First-principles data

r²SCAN with HSE06 band edges run on Bi3In5S12 [C2/m, monoclinic], indium on the bismuth site, site 4i at 0.45 0 0.29 (remark: further charges may be stable) finished: zero phonon line (hole capture at charge -2) = 1.66 eV, relaxation energy (hole capture at charge -2) = 0.44 eV, mean phonon energy (hole capture at charge -2) = 22 meV, lower bound on the Huang Rhys factor (hole capture at charge -2) = 19.8, classical barrier to nonradiative capture (hole capture at charge -2) = 0.86 eV, emission peak if radiative (hole capture at charge -2) = 1.23 eV
HSE06 run on CsLuFeS3 [Cmcm, orthorhombic] finished: computed least direct gap = 2.03 eV
HSE12+SOC run on Al2AsBi [I-42d], (110) surface, 8.5 Å film finished: computed smallest direct gap = 1.631 eV
PET-OMAD-S (machine-learned potential) run on ordered Sc3Hf0.5Zr0.5 [P-1, triclinic], 2 + 2 superlattice finished: shear modulus (Hill average) = 28.74 GPa, Young's modulus (Hill average) = 73.75 GPa, Poisson's ratio (Hill average) = 0.283, longitudinal speed of sound in a polycrystal = 4.421 km/s, transverse speed of sound in a polycrystal = 2.432 km/s, elastic Debye temperature = 283.6 K
r2SCAN run on Ti2V3C4 [C2/m, monoclinic], (001) facet, 12.7 Å film finished: work function = 3.07 eV
r²SCAN+U run on CaAcMo2O8 [I-4, tetragonal] finished: Curie Weiss temperature = 1.2 K
LDA run on NaRhTe2 [P-3m1, trigonal] finished: computed smallest direct gap = 0.453 eV
r2SCAN run on EuSi(PO4)2 [C2/m] finished: magnetisation = 0.58 T
r²SCAN with HSE06 band edges run on BaMo4O8(PO4)2 [I-42m, tetragonal], substitutional chlorine on the oxygen site, site 8i at 0.14 0.14 0.22, in the growth that favours it most (remark: further charges may be stable) finished: formation energy with Fermi level at valence band top (charge +1) = 0.36 eV, formation energy with Fermi level at valence band top (charge 0) = 1.55 eV, formation energy with Fermi level at valence band top (charge -1) = 3.72 eV
r²SCAN+rVV10 with HSE06 band edges run on ordered Mg0.5Cd0.5Te0.5Se0.5 [R3m, rhombohedral], substitutional lithium on the cadmium site, in the growth that favours it most finished: formation energy with Fermi level in mid gap = -0.01 eV
r²SCANh run on vanadium dioxide(B) [C2/m, monoclinic] (remark: the magnetic order is undecided) finished: net moment = 0.33 μB per atom
r2SCAN run on ordered CaGe0.5Si0.5N2 [I-42m, tetragonal], (102) facet (remark: perhaps lowered by a distortion) finished: surface energy = 0.47 J/m²